First-principles data

## Si2SeS3 in Cm, interstitial H, in the growth that favours it most
r2SCAN+rVV10 with HSE06 band edges results
defect formation enthalpy with the Fermi energy at midgap: 2.00 eV

## ordered AlSb0.5As0.5 in I-42d, tetragonal, magnesium substituting for aluminum, optimal growth conditions for forming the defect
r2SCAN+rVV10 with HSE06 band edges results
defect formation enthalpy with the Fermi energy at midgap: 0.39 eV

## AgScS2 in P-3m1, trigonal, strontium substituting for silver, optimal growth conditions for forming the defect
r2SCAN with HSE06 band edges results
remark: further charges may be stable
defect formation enthalpy with the Fermi energy at midgap: 1.04 eV

## strontium gallate (SrGa2O4) in P2_1/c, monoclinic, terbium substituting for strontium, Wyckoff position 4e (0.46, 0.74, 0.15), at the chemical potential limit most favorable to the defect
r2SCAN with HSE06 band edges results
defect formation enthalpy with the Fermi energy at midgap: -0.46 eV

## 2H-molybdenum(IV) sulfide, calcium substituting for molybdenum, optimal growth conditions for forming the defect
r2SCAN+rVV10 with HSE06 band edges results
remark: further charges may be stable
defect formation enthalpy with the Fermi energy at midgap: 4.53 eV

## C7H6Cl2N4 in P2_1/c, monoclinic, vacant chlorine site, Wyckoff position 4e at (0.21, 0.54, 0.84), chemical potentials fixed by the host's decomposition products
r2SCAN+rVV10 with HSE06 band edges results
defect formation enthalpy with the Fermi energy at midgap: 1.55 eV

## SrGaAlS4 in P4/nbm, tetragonal, lanthanum substituting for strontium, optimal growth conditions for forming the defect
r2SCAN with HSE06 band edges results
remark: further charges may be stable
defect formation enthalpy with the Fermi energy at midgap: -0.26 eV

## ordered In0.5Ga0.5N in I-42d, tetragonal, tin substituting for indium, in equilibrium with the host's decomposition products
r2SCAN with HSE06 band edges results
defect formation enthalpy with the Fermi energy at midgap: -0.63 eV

## NaLi3SiO4 in I4_1/a, tetragonal, vacant silicon site, optimal growth conditions for forming the defect
r2SCAN with HSE06 band edges results
remark: further charges may be stable
defect formation enthalpy with the Fermi energy at midgap: 3.97 eV

## rooseveltite (bismuth(III) arsenate), vacant arsenic site, optimal growth conditions for forming the defect
r2SCAN with HSE06 band edges results
defect formation enthalpy with the Fermi energy at midgap: 3.74 eV

## Pr5Si2O8(SeO3)3F in P-1, triclinic, vacant silicon site, 2i, frac. coords. 0.12 0.72 0.38, growth conditions minimizing the defect's E_form
r2SCAN with HSE06 band edges results
defect formation enthalpy with the Fermi energy at midgap: 3.43 eV

## monoclinic arsenic(III) telluride, oxygen substituting for tellurium, 4i, frac. coords. 0.28 0 0.34, growth conditions minimizing the defect's E_form
r2SCAN+rVV10 with HSE06 band edges results
remark: further charges may be stable
defect formation enthalpy with the Fermi energy at midgap: 1.00 eV

## Cu2InGaO4 in P-3m1, Si on Ga's site, in the growth that favours it most
r2SCAN with HSE06 band edges results
defect formation enthalpy with the Fermi energy at midgap: 2.14 eV

## SrAgP in P6_3/mmc, hexagonal, interstitial strontium, optimal growth conditions for forming the defect
r2SCAN with HSE06 band edges results
remark: further charges may be stable
defect formation enthalpy with the Fermi energy at midgap: 4.58 eV

## wurtzite InP in P63mc, Si on P's site, in the growth that favours it most
r2SCAN+rVV10 with HSE06 band edges results
defect formation enthalpy with the Fermi energy at midgap: 0.97 eV

## zinc-blende ZnSe in F-43m, La on Zn's site, in the growth that favours it most
r2SCAN with HSE06 band edges results
defect formation enthalpy with the Fermi energy at midgap: 1.68 eV

## Sr2Sn in Pnma, orthorhombic, lithium in an interstitial position, optimal growth conditions for forming the defect
r2SCAN with HSE06 band edges results
defect formation enthalpy with the Fermi energy at midgap: 0.50 eV

## Be2PN3 in Cmc2_1, orthorhombic, gallium substituting for beryllium, optimal growth conditions for forming the defect
r2SCAN with HSE06 band edges results
defect formation enthalpy with the Fermi energy at midgap: 1.54 eV

## CaY2S4 in Pnma, orthorhombic, vacant sulfur site, 4c site at fractional coordinates (0.03, 0.25, 0.88), growth optimized for forming this defect
r2SCAN with HSE06 band edges results
remark: further charges may be stable
defect formation enthalpy with the Fermi energy at midgap: 0.22 eV

## LaPS in Pnma, orthorhombic, vacant sulfur site, 4c site at fractional coordinates (0.01, 0.25, 0.31), growth optimized for forming this defect
r2SCAN with HSE06 band edges results
defect formation enthalpy with the Fermi energy at midgap: 1.09 eV

## Ag2Zn3F8 in C2/m, Ag on Zn's site, site 4h at 0 0.26 0.5, in the growth that favours it most
r2SCAN with HSE06 band edges results
defect formation enthalpy with the Fermi energy at midgap: 0.00 eV

## ordered Mg0.5Zn0.5Se in R3m, rhombohedral, nitrogen substituting for selenium, Wyckoff position 3a at (0, 0, 0.62), chemical potentials most favourable to the defect
r2SCAN+rVV10 with HSE06 band edges results
remark: further charges may be stable
defect formation enthalpy with the Fermi energy at midgap: 1.44 eV

## wurtzite magnesium telluride, neodymium substituting for magnesium, optimal growth conditions for forming the defect
r2SCAN+rVV10 with HSE06 band edges results
remark: further charges may be stable
defect formation enthalpy with the Fermi energy at midgap: 0.90 eV

## BaAgSF in P4/nmm, tetragonal, interstitial fluorine, optimal growth conditions for forming the defect
r2SCAN with HSE06 band edges results
remark: further charges may be stable
defect formation enthalpy with the Fermi energy at midgap: 1.06 eV